Computed values

We ran DFT (r2SCAN) on ZnBe$_6$Cu$_6$(110) (space group I4/mmm, No. 139) and found that its electron work function is 5.03 eV.
When LiSb$_2$Te$_4$(0001) (space group R$\bar{3}$m, No. 166) is calculated with r2SCAN+rVV10, the electron work function is 5.11 eV.
We ran DFT (r2SCAN) on the (110) surface of La2NiN2 (space group I4/mmm) (no spin) and found that its electron work function is 2.48 eV.
When NiCoZr$_2$Sb$_2$(110) (space group I$\bar{4}$2d, No. 122) (film thickness 8.5 Å) is calculated with r2SCAN+rVV10, the electron work function is 4.19 eV.
We ran DFT (r2SCAN) on Zn$_2$AuCa$_5$(001) (space group I4/mcm, No. 140) (Au-terminated, with 2 Ca beneath) and found that its electron work function is 3.32 eV.
We ran DFT-PBEsol on Co$_2$GeAs(010) (space group P2$_1$/c, No. 14) (nonmagnetic calculation) and found that its electron work function is 4.71 eV.
We ran DFT (r2SCAN) on a slab cut parallel to the (100) plane of Pt$_4$Rh$_4$Ru (approximately 8 Å thick, indexed in the ordered unit cell, with Pd on the outermost Pt sites) and found that its electron work function is 4.54 eV.
We ran DFT-PBEsol on the (110) surface of TiFeCoGa (space group F-43m) (4.1 Å film) and found that its electron work function is 4.33 eV.
We ran WC on Zn$_2$Ag$_2$Ba(100) (space group I4/mmm, No. 139) (film thickness 7.1 Å) and found that its electron work function is 2.91 eV.
We ran r2SCAN+rVV10 on SnCu$_5$Th(201) (space group Pnma, No. 62) and found that its electron work function is 4.26 eV.
When SnCu$_4$Mn(110) (space group F$\bar{4}$3m, No. 216) (terminated by a half layer of Cu, with MnCu$_2$Sn beneath) is calculated with DFT (r2SCAN), the electron work function is 4.29 eV.
We ran DFT (r2SCAN) on FeSi(110) (space group Pm$\bar{3}$m, No. 221) (nonmagnetic calculation) and found that its electron work function is 4.97 eV.